When ordered Si0.5Ge0.25Sn0.25 (P2/m) is calculated with r²SCAN-L, the unit cell volume (8 atoms) is 193.3 Å³ and the volume per atom is 24.16 Å³. We ran r²SCAN on Ca8RhSn2 (C2/m) and found that its conventional cell volume is 675.8 Å³, its number of atoms in the cell is 22 and its volume per atom is 30.72 Å³.